Computed values

HSE06 + SOC predicts that SrSnSe2 (space group Cm) has a undoped conductivity over relaxation time (best conducting, 300 K) of 1.4e-05 ×10¹⁸ per Ω m s, a undoped conductivity over relaxation time (best conducting, 600 K) of 0.015 ×10¹⁸ per Ω m s, a undoped conductivity over relaxation time (best conducting, 900 K) of 0.20 ×10¹⁸ per Ω m s, a undoped conductivity over relaxation time (second, 300 K) of 6.8e-06 ×10¹⁸ per Ω m s, a undoped conductivity over relaxation time (second, 600 K) of 0.0075 ×10¹⁸ per Ω m s and a undoped conductivity over relaxation time (second, 900 K) of 0.10 ×10¹⁸ per Ω m s.
r2SCAN + SOC gives Hg₃Se₂S (space group Cc) (remark: The undoped crystal's own electrons and holes change the coefficient by 10 μV/K or more up to 10¹⁹ per cm³ at 300 K, up to 10²⁰ at 600 K and up to 10²⁰ at 900 K, and the second set's often at heavier doping and lower temperature too. Those values, of which some even have their sign reversed, hang on the gap, and on giving electrons and holes the same relaxation time. r2SCAN can close a real gap. HSE06 gives these bands no gap) a undoped conductivity over relaxation time (third, 300 K) of 0.83 ×10¹⁸ per Ω m s, a undoped conductivity over relaxation time (third, 600 K) of 2.2 ×10¹⁸ per Ω m s and a undoped conductivity over relaxation time (third, 900 K) of 4.0 ×10¹⁸ per Ω m s.
r2SCAN + SOC predicts that CdSb₂ (space group I4₁22) (remark: The undoped crystal's own electrons and holes change the coefficient by 10 μV/K or more up to 10¹⁸ per cm³ at 300 K, up to 10¹⁹ at 600 K and up to 10²⁰ at 900 K, and the second set's often at heavier doping and lower temperature too. Those values, of which some even have their sign reversed, hang on the gap, and on giving electrons and holes the same relaxation time. r2SCAN usually makes a gap too narrow. HSE06 gives these bands a gap of 0.34 eV) has a undoped conductivity over relaxation time (a, 300 K) of 0.048 ×10¹⁸ per Ω m s, a undoped conductivity over relaxation time (a, 600 K) of 0.65 ×10¹⁸ per Ω m s, a undoped conductivity over relaxation time (a, 900 K) of 2.3 ×10¹⁸ per Ω m s, a undoped conductivity over relaxation time (c, 300 K) of 0.10 ×10¹⁸ per Ω m s, a undoped conductivity over relaxation time (c, 600 K) of 1.3 ×10¹⁸ per Ω m s and a undoped conductivity over relaxation time (c, 900 K) of 4.4 ×10¹⁸ per Ω m s.
r2SCAN + SOC gives MoTe₄Br (space group P-1) (remark: The undoped crystal's own electrons and holes change the coefficient by 10 μV/K or more up to 10¹⁹ per cm³ at 900 K, and the second set's often at heavier doping and lower temperature too. Those values, of which some even have their sign reversed, hang on the gap, and on giving electrons and holes the same relaxation time. r2SCAN usually makes a gap too narrow. HSE06 gives these bands a gap of 1.29 eV) a undoped conductivity over relaxation time (600 K) of 0.0014 ×10¹⁸ per Ω m s and a undoped conductivity over relaxation time (900 K) of 0.047 ×10¹⁸ per Ω m s.
r2SCAN + SOC predicts that YbZn₂Sb₂ (space group P-3m1) (remark: The undoped crystal's own electrons and holes change the coefficient by 10 μV/K or more up to 10²¹ per cm³ at 300 K, up to 10²¹ at 600 K and up to 10²¹ at 900 K, and the second set's often at heavier doping and lower temperature too. Those values, of which some even have their sign reversed, hang on the overlap, and on giving electrons and holes the same relaxation time. r2SCAN can close a real gap) has a undoped conductivity over relaxation time (300 K) of 71 ×10¹⁸ per Ω m s, a undoped conductivity over relaxation time (600 K) of 110 ×10¹⁸ per Ω m s and a undoped conductivity over relaxation time (900 K) of 140 ×10¹⁸ per Ω m s.
r2SCAN + SOC gives WSb2O6 (space group P-1) a undoped conductivity over relaxation time (900 K) of 0.00016 ×10¹⁸ per Ω m s.
r2SCAN + SOC predicts that Ba₃SrCa₂Te₆ (space group C2/m) has a undoped conductivity over relaxation time (best conducting, 900 K) of 0.00034 ×10¹⁸ per Ω m s, a undoped conductivity over relaxation time (second, 900 K) of 0.00034 ×10¹⁸ per Ω m s and a undoped conductivity over relaxation time (third, 900 K) of 0.00033 ×10¹⁸ per Ω m s.
HSE06 + SOC gives Ta₂NiSe₇ (space group C2/m) a undoped conductivity over relaxation time (third, 300 K) of 6.6 ×10¹⁸ per Ω m s, a undoped conductivity over relaxation time (third, 600 K) of 6.0 ×10¹⁸ per Ω m s and a undoped conductivity over relaxation time (third, 900 K) of 5.8 ×10¹⁸ per Ω m s.
r2SCAN + SOC gives Ga₂Se₂S (space group Cc) a undoped conductivity over relaxation time (900 K) of 0.00032 ×10¹⁸ per Ω m s.
HSE06 + SOC predicts that CaMgSn (space group Pnma) has a undoped conductivity over relaxation time (c, 300 K) of 7.1 ×10¹⁸ per Ω m s, a undoped conductivity over relaxation time (c, 600 K) of 10 ×10¹⁸ per Ω m s and a undoped conductivity over relaxation time (c, 900 K) of 14 ×10¹⁸ per Ω m s.
HSE06 + SOC gives beta-potassium ditelluride a undoped conductivity over relaxation time (a, 600 K) of 2.4e-05 ×10¹⁸ per Ω m s, a undoped conductivity over relaxation time (a, 900 K) of 0.0019 ×10¹⁸ per Ω m s and a undoped conductivity over relaxation time (c, 600 K) of 3.9e-05 ×10¹⁸ per Ω m s.
r2SCAN + SOC gives Ca2NbN3 (space group C2/c) a undoped conductivity over relaxation time (best conducting, 900 K) of 0.0017 ×10¹⁸ per Ω m s, a undoped conductivity over relaxation time (second, 900 K) of 0.00053 ×10¹⁸ per Ω m s and a undoped conductivity over relaxation time (third, 900 K) of 0.00052 ×10¹⁸ per Ω m s.
r2SCAN + SOC gives LaAs₂P₃ (space group P2₁/m) (remark: The undoped crystal's own electrons and holes change the coefficient by 10 μV/K or more up to 10²⁰ per cm³ at 300 K, up to 10²⁰ at 600 K and up to 10²⁰ at 900 K, and the second set's often at heavier doping and lower temperature too. Those values, of which some even have their sign reversed, hang on the overlap, and on giving electrons and holes the same relaxation time. r2SCAN can close a real gap. HSE06 gives these bands a gap of 0.09 eV) a undoped conductivity over relaxation time (300 K) of 4.8 ×10¹⁸ per Ω m s, a undoped conductivity over relaxation time (600 K) of 8.7 ×10¹⁸ per Ω m s and a undoped conductivity over relaxation time (900 K) of 13 ×10¹⁸ per Ω m s.
HSE06 + SOC predicts that Sr₃In₂P₄ (space group Pnnm) has a undoped conductivity over relaxation time (900 K) of 0.0012 ×10¹⁸ per Ω m s.
r2SCAN + SOC predicts that Cu₂SnSe₂S (space group Cmc2₁) (remark: The undoped crystal's own electrons and holes change the coefficient by 10 μV/K or more up to 10¹⁹ per cm³ at 300 K, up to 10²⁰ at 600 K and up to 10²⁰ at 900 K, and the second set's often at heavier doping and lower temperature too. Those values, of which some even have their sign reversed, hang on the gap, and on giving electrons and holes the same relaxation time. r2SCAN usually makes a gap too narrow. HSE06 gives these bands a gap of 0.43 eV) has a undoped conductivity over relaxation time (a, 300 K) of 0.38 ×10¹⁸ per Ω m s, a undoped conductivity over relaxation time (a, 600 K) of 1.3 ×10¹⁸ per Ω m s, a undoped conductivity over relaxation time (a, 900 K) of 2.6 ×10¹⁸ per Ω m s, a undoped conductivity over relaxation time (b, 300 K) of 0.75 ×10¹⁸ per Ω m s, a undoped conductivity over relaxation time (b, 600 K) of 2.1 ×10¹⁸ per Ω m s and a undoped conductivity over relaxation time (b, 900 K) of 4.4 ×10¹⁸ per Ω m s.
HSE06 + SOC gives defect chalcopyrite cadmium indium telluride a undoped conductivity over relaxation time (a, 900 K) of 0.00069 ×10¹⁸ per Ω m s and a undoped conductivity over relaxation time (c, 900 K) of 0.00049 ×10¹⁸ per Ω m s.
HSE06 + SOC gives ordered In₀.₅Al₀.₅O (space group R-3m) a undoped conductivity over relaxation time (300 K) of 0.0092 ×10¹⁸ per Ω m s, a undoped conductivity over relaxation time (600 K) of 0.78 ×10¹⁸ per Ω m s and a undoped conductivity over relaxation time (900 K) of 4.0 ×10¹⁸ per Ω m s.
r2SCAN + SOC predicts that Ba₅P₄ (space group Cmce) (remark: The undoped crystal's own electrons and holes change the coefficient by 10 μV/K or more up to 10¹⁸ per cm³ at 900 K, and the second set's often at heavier doping and lower temperature too. Those values hang on the gap, and on giving electrons and holes the same relaxation time. r2SCAN usually makes a gap too narrow. HSE06 gives these bands a gap of 1.52 eV) has a undoped conductivity over relaxation time (a, 600 K) of 2.3e-05 ×10¹⁸ per Ω m s, a undoped conductivity over relaxation time (a, 900 K) of 0.0014 ×10¹⁸ per Ω m s, a undoped conductivity over relaxation time (b, 600 K) of 0.00025 ×10¹⁸ per Ω m s, a undoped conductivity over relaxation time (b, 900 K) of 0.016 ×10¹⁸ per Ω m s, a undoped conductivity over relaxation time (c, 600 K) of 0.00036 ×10¹⁸ per Ω m s and a undoped conductivity over relaxation time (c, 900 K) of 0.021 ×10¹⁸ per Ω m s.
r2SCAN + SOC gives CuHg₂BS₄ (space group I-4) (remark: The undoped crystal's own electrons and holes change the coefficient by 10 μV/K or more up to 10¹⁹ per cm³ at 600 K and up to 10²⁰ at 900 K, and the second set's often at heavier doping and lower temperature too. Those values, of which some even have their sign reversed, hang on the gap, and on giving electrons and holes the same relaxation time. r2SCAN usually makes a gap too narrow. HSE06 gives these bands a gap of 1.27 eV) a undoped conductivity over relaxation time (a, 300 K) of 0.00037 ×10¹⁸ per Ω m s, a undoped conductivity over relaxation time (a, 600 K) of 0.084 ×10¹⁸ per Ω m s, a undoped conductivity over relaxation time (a, 900 K) of 0.68 ×10¹⁸ per Ω m s, a undoped conductivity over relaxation time (c, 300 K) of 0.00024 ×10¹⁸ per Ω m s, a undoped conductivity over relaxation time (c, 600 K) of 0.053 ×10¹⁸ per Ω m s and a undoped conductivity over relaxation time (c, 900 K) of 0.39 ×10¹⁸ per Ω m s.
HSE06 + SOC gives GeAsTe₃ (space group P-31m) a undoped conductivity over relaxation time (300 K) of 8.6e-05 ×10¹⁸ per Ω m s, a undoped conductivity over relaxation time (600 K) of 0.037 ×10¹⁸ per Ω m s and a undoped conductivity over relaxation time (900 K) of 0.35 ×10¹⁸ per Ω m s.
r2SCAN + SOC gives Ag₂CdSiTe₄ (space group I-42m) (remark: The undoped crystal's own electrons and holes change the coefficient by 10 μV/K or more up to 10¹⁸ per cm³ at 600 K and up to 10¹⁹ at 900 K, and the second set's often at heavier doping and lower temperature too. Those values, of which some even have their sign reversed, hang on the gap, and on giving electrons and holes the same relaxation time. r2SCAN usually makes a gap too narrow. HSE06 gives these bands a gap of 0.90 eV) a undoped conductivity over relaxation time (a, 300 K) of 4.8e-05 ×10¹⁸ per Ω m s, a undoped conductivity over relaxation time (a, 600 K) of 0.019 ×10¹⁸ per Ω m s, a undoped conductivity over relaxation time (a, 900 K) of 0.20 ×10¹⁸ per Ω m s, a undoped conductivity over relaxation time (c, 300 K) of 4.1e-05 ×10¹⁸ per Ω m s, a undoped conductivity over relaxation time (c, 600 K) of 0.017 ×10¹⁸ per Ω m s and a undoped conductivity over relaxation time (c, 900 K) of 0.16 ×10¹⁸ per Ω m s.
r2SCAN + SOC gives LiGaRh₄O₈ (space group F-43m) (remark: The undoped crystal's own electrons and holes change the coefficient by 10 μV/K or more up to 10¹⁹ per cm³ at 900 K, and the second set's often at heavier doping and lower temperature too. Those values, of which some even have their sign reversed, hang on the gap, and on giving electrons and holes the same relaxation time. r2SCAN usually makes a gap too narrow. HSE06 gives these bands a gap of 2.67 eV; The holes are so heavy that they may hop rather than move in bands, which the calculation assumes) a undoped conductivity over relaxation time (900 K) of 0.021 ×10¹⁸ per Ω m s.
r2SCAN + SOC predicts that BaLaAuTe₂Se (space group Cmcm) (remark: The undoped crystal's own electrons and holes change the coefficient by 10 μV/K or more up to 10¹⁸ per cm³ at 900 K, and the second set's often at heavier doping and lower temperature too. Those values hang on the gap, and on giving electrons and holes the same relaxation time. r2SCAN usually makes a gap too narrow. HSE06 gives these bands a gap of 1.31 eV) has a undoped conductivity over relaxation time (a, 600 K) of 0.00015 ×10¹⁸ per Ω m s, a undoped conductivity over relaxation time (a, 900 K) of 0.010 ×10¹⁸ per Ω m s, a undoped conductivity over relaxation time (b, 600 K) of 8.4e-05 ×10¹⁸ per Ω m s, a undoped conductivity over relaxation time (b, 900 K) of 0.0056 ×10¹⁸ per Ω m s, a undoped conductivity over relaxation time (c, 600 K) of 5.4e-05 ×10¹⁸ per Ω m s and a undoped conductivity over relaxation time (c, 900 K) of 0.0035 ×10¹⁸ per Ω m s.
r2SCAN + SOC predicts that MgGeSe₂ (space group P-3m1) (remark: The undoped crystal's own electrons and holes change the coefficient by 10 μV/K or more up to 10¹⁸ per cm³ at 900 K, and the second set's often at heavier doping and lower temperature too. Those values hang on the gap, and on giving electrons and holes the same relaxation time. r2SCAN usually makes a gap too narrow. HSE06 gives these bands a gap of 1.33 eV) has a undoped conductivity over relaxation time (a, 600 K) of 0.00014 ×10¹⁸ per Ω m s, a undoped conductivity over relaxation time (a, 900 K) of 0.0099 ×10¹⁸ per Ω m s, a undoped conductivity over relaxation time (c, 600 K) of 0.00011 ×10¹⁸ per Ω m s and a undoped conductivity over relaxation time (c, 900 K) of 0.012 ×10¹⁸ per Ω m s.